First-principles data

Q: What does r2SCAN+rVV10 give for monoclinic As2Se3 (P21/c)?
A: The unit cell volume (20 atoms) is 523.2 Å³ and the volume per atom is 26.16 Å³.

Task: estimate the HSE12s result for Ti$_{6}$Zn$_{2}$C (P-62m, no. 189).
Answer: unit cell volume 132.2 Å³ and number of formula units Z 1

Q: What does r2SCAN give for AlB2-type YB2 (P6/mmm)?
A: The unit cell volume (3 atoms) is 36.43 Å³.

Task: estimate the r2SCAN result for RhSCl (P6$_{3}$mc, no. 186).
Answer: unit cell volume (6 atoms) 122.9 Å³

Q: What does HSE06+D3 give for W$_{2}$MoSe$_{4}$Te$_{2}$ (P3m1, no. 156)?
A: The unit cell volume (Z = 1) is 201.0 Å³.

Task: estimate the SevenNet-0 (machine-learned potential) result for Cd$_{3}$Zn$_{4}$O$_{7}$ (Imm2, no. 44).
Answer: unit cell volume 398.6 Å³ and number of atoms in the cell 28

Q: What does MS-B86bl give for In$_{3}$AlN$_{3}$Sb (Cm, no. 8)?
A: The unit cell volume is 287.8 Å³ and the number of atoms in the cell is 16.

Q: What does vdW-DF3-opt1 give for Ga$_{2}$AlBP$_{4}$ (P3m1, no. 156)?
A: The unit cell volume is 145.0 Å³ and the number of atoms in the cell is 8.

Task: estimate the PBE+D3 result for lithium manganese phosphate (Pnma, no. 62) (remark: D3 may have made this false).
Answer: unit cell volume (Z = 4) 298.8 Å³

Q: What does r2SCAN give for TiCu$_{3}$Au$_{2}$ (I4/mmm, no. 139)?
A: The unit cell volume (24 atoms) is 352.6 Å³ and the volume per atom is 14.69 Å³.

Task: estimate the PET-OMat-S (machine-learned potential) result for Y3Ru2Zn4 (C2/m).
Answer: unit cell volume 355.5 Å³ and number of formula units Z 2

Task: estimate the r2SCAN result for CoFe$_{3}$IrS$_{13}$ (P2$_{1}$, no. 4).
Answer: unit cell volume 567.4 Å³, number of atoms in the cell 36 and volume per atom 15.76 Å³

Task: estimate the r2SCAN result for Y2Ni3Sn5 (Cmc21).
Answer: unit cell volume (Z = 4) 800.4 Å³

Task: estimate the PET-OMat-S (machine-learned potential) result for Ru$_{5}$Co$_{3}$Al$_{8}$ (Pmmm, no. 47).
Answer: unit cell volume 206.4 Å³, number of atoms in the cell 16 and volume per atom 12.90 Å³

Task: estimate the PBEsol result for RuIr (C2/m, no. 12).
Answer: unit cell volume (8 atoms) 109.5 Å³

Q: What does PBE give for ThCr2Si2-type BaNi$_{2}$As$_{2}$?
A: The unit cell volume (Z = 2) is 203.7 Å³.

Task: estimate the r2SCAN+rVV10 result for Ag$_{2}$HgSiTe$_{2}$Se$_{2}$ (C2, no. 5).
Answer: unit cell volume (16 atoms) 441.9 Å³ and volume per atom 27.62 Å³

Task: estimate the LDA result for rutile niobium dioxide (P4$_{2}$/mnm, no. 136).
Answer: unit cell volume (Z = 2) 68.79 Å³ and volume per atom 11.47 Å³

Q: What does PET-MAD-S 1.6 (machine-learned potential) give for KTlAl$_{2}$Cl$_{8}$ (Cmmm, no. 65)?
A: The unit cell volume is 624.1 Å³ and the number of atoms in the cell is 24.

Q: What does vdW-DF2 give for PbSnSeTe (P2/m, no. 10)?
A: The unit cell volume is 287.7 Å³ and the number of atoms in the cell is 8.

Task: estimate the r2SCAN+rVV10 result for C3H7CdNO6 (Pna2_1, no. 33).
Answer: unit cell volume (72 atoms) 694.8 Å³

Task: estimate the PET-OMat-S (machine-learned potential) result for Mg$_{2}$Cd$_{2}$S$_{3}$Se (R3m, no. 160).
Answer: unit cell volume (hexagonal axes) 611.7 Å³ and number of formula units Z 3

Q: What does PBEsol give for Ba$_{2}$ZnSn (Fm-3m, no. 225)?
A: The unit cell volume is 556.2 Å³ and the number of formula units Z is 4.

Q: What does r2SCAN+rVV10 give for ordered Ga$_{0.5}$Al$_{0.5}$Sb (I-42d, no. 122)?
A: The unit cell volume (16 atoms) is 461.4 Å³ and the volume per atom is 28.84 Å³.